Computed values

Al4In3P7 (#160) was studied in r²SCAN, where its lowest optical phonon at the zone centre (negative if imaginary) equals 39.00 cm⁻¹, its mean electronic relative permittivity equals 8.153 and its long-wavelength refractive index (mean over directions) equals 2.855.
F (#12) (under 4.5 GPa pressure) was studied in PBEsol+D3(BJ), where its lowest optical phonon at the zone centre (negative if imaginary) equals 148.2 cm⁻¹.
Within BEEF-vdW, PbCaSr2Te4 (#10) is found to have a lowest optical phonon at the zone centre (negative if imaginary) of 36.27 cm⁻¹.
Within GGA-PBEsol, CsCl-type FeSi ((110) in-plane biaxial strain of -1%) is found to have a lowest optical phonon at the zone centre (negative if imaginary) of 313.2 cm⁻¹.
ZnMgRbBO3Br2 (#146) was studied in PBE0, where its lowest optical phonon at the zone centre (negative if imaginary) equals 35.23 cm⁻¹.
COTe (R3m) (-1% uniaxial strain along [11-20]) was studied in r2SCAN+D3(BJ) (remark: doubtful: the differences between the cells may be largely numerical noise or rounding), where its lowest optical phonon at the zone centre (negative if imaginary) equals 75.85 cm⁻¹.
Co2KAs2 (#139) was studied in PET-OMat-S (machine-learned potential), where its lowest optical phonon at the zone centre (negative if imaginary) equals 101.4 cm⁻¹.
W (Pm-3n) (-1.2% biaxial strain in the (110) plane) was studied in HSE, where its lowest optical phonon at the zone centre (negative if imaginary) equals 100.5 cm⁻¹.
Ti2SiC (#123) (uniaxial strain ∥ [100]: -0.5%) was studied in HSE, where its lowest optical phonon at the zone centre (negative if imaginary) equals -75.90 cm⁻¹.
Within r²SCAN, CdCu2GeSSe3 (#8) (under 1 GPa pressure) is found to have a lowest optical phonon at the zone centre (negative if imaginary) of 48.22 cm⁻¹.
Within SevenNet-l3i5 (machine-learned potential), In3AgAs2Se2 (#115) is found to have a lowest optical phonon at the zone centre (negative if imaginary) of 32.38 cm⁻¹.
BiMgO3 (#148) was studied in BEEF-vdW, where its lowest optical phonon at the zone centre (negative if imaginary) equals 94.99 cm⁻¹.
Within Tersoff (force field), ordered Si0.125Ge0.875 (#115) (under 4 GPa pressure) is found to have a lowest optical phonon at the zone centre (negative if imaginary) of 101.9 cm⁻¹.
In3NaP2Te2 (#115) ((001) in-plane biaxial strain of -3%) was studied in HSE, where its lowest optical phonon at the zone centre (negative if imaginary) equals 23.71 cm⁻¹.
Within Stillinger-Weber (force field), Hg5ZnSe5Te (P3) is found to have a lowest optical phonon at the zone centre (negative if imaginary) of 47.10 cm⁻¹.
Within GGA-PBEsol, CrMgF6 (#148) is found to have a lowest optical phonon at the zone centre (negative if imaginary) of 79.17 cm⁻¹.
ordered Sc0.25Ga0.25Al0.5N (#65) (uniaxial strain ∥ [100]: -1.5%) was studied in PET-OMAD-S (machine-learned potential), where its lowest optical phonon at the zone centre (negative if imaginary) equals 198.4 cm⁻¹.
In3PtRh2Mg3 (#189) was studied in PET-OMat-S (machine-learned potential), where its lowest optical phonon at the zone centre (negative if imaginary) equals 72.53 cm⁻¹.
Fe2ThSi2 (#139) (uniaxial ε_[100] = -3.6%, ε_⊥ = 0) was studied in PET-OMat-S (machine-learned potential), where its lowest optical phonon at the zone centre (negative if imaginary) equals 137.6 cm⁻¹.
Within r²SCAN, BaAs3 (#12) ((001) in-plane biaxial strain of +1.6%) is found to have a lowest optical phonon at the zone centre (negative if imaginary) of 47.01 cm⁻¹.
Mo3Nb2Ti (#35) ((100) in-plane biaxial strain of +3.6%) was studied in GGA-PBEsol, where its lowest optical phonon at the zone centre (negative if imaginary) equals 62.14 cm⁻¹.
Within GGA-PBEsol, Mg4NaPAs2 (#123) is found to have a lowest optical phonon at the zone centre (negative if imaginary) of -26.32 cm⁻¹.
infinite-layer CuCaO2 (uniaxial strain ∥ [100]: +2%) was studied in r²SCAN, where its lowest optical phonon at the zone centre (negative if imaginary) equals 132.0 cm⁻¹.
LiNaSe (#216) was studied in GGA-PBEsol, where its lowest optical phonon at the zone centre (negative if imaginary) equals 198.4 cm⁻¹, its mean electronic relative permittivity equals 4.131, its long-wavelength refractive index (mean over directions) equals 2.033 and its birefringence (extraordinary less ordinary index) equals 0.000.
GaZr2P (#63) was studied in HSE, where its lowest optical phonon at the zone centre (negative if imaginary) equals 75.97 cm⁻¹.
Within r²SCAN, ordered ZnS0.25Se0.75 (#115) is found to have a lowest optical phonon at the zone centre (negative if imaginary) of 62.60 cm⁻¹, a mean lattice thermal conductivity at 300 K of 15.48 W/(m K), a lattice thermal conductivity across the c axis at 300 K of 16.41 W/(m K), a lattice thermal conductivity along the c axis at 300 K of 13.62 W/(m K) and a mean lattice thermal conductivity at 300 K with a single isotope of each element of 16.19 W/(m K).
ordered Mg0.5Hg0.5S0.25Se0.75 (#156) was studied in vdW-DF-cx, where its lowest optical phonon at the zone centre (negative if imaginary) equals 11.89 cm⁻¹.
Within GGA-PBEsol, Sr2GeO4 (#139) is found to have a lowest optical phonon at the zone centre (negative if imaginary) of 127.1 cm⁻¹, a mean lattice thermal conductivity at 300 K of 8.070 W/(m K), a lattice thermal conductivity across the c axis at 300 K of 8.522 W/(m K), a lattice thermal conductivity along the c axis at 300 K of 7.166 W/(m K) and a mean lattice thermal conductivity at 300 K with a single isotope of each element of 8.110 W/(m K).
CsBC (#187) was studied in PBEsol+D3(BJ), where its lowest optical phonon at the zone centre (negative if imaginary) equals 128.0 cm⁻¹.
CdS (#59) was studied in r²SCAN, where its lowest optical phonon at the zone centre (negative if imaginary) equals 29.88 cm⁻¹, its mean lattice thermal conductivity at 300 K equals 3.090 W/(m K) and its mean lattice thermal conductivity at 300 K with a single isotope of each element equals 3.127 W/(m K). In the lab, CdS (P63mc) shows a thermal conductivity of 0.2 W/(cm K) (300 K).
Within GGA-PBEsol, PdSrF6 (#225) is found to have a lowest optical phonon at the zone centre (negative if imaginary) of -39.62 cm⁻¹, a mean electronic relative permittivity of 2.276, a long-wavelength refractive index (mean over directions) of 1.509 and a birefringence (extraordinary less ordinary index) of 0.000.
Within MACE-MPA-0 (machine-learned potential), Ni6PdCo2Fe3 (#25) is found to have a lowest optical phonon at the zone centre (negative if imaginary) of 100.2 cm⁻¹.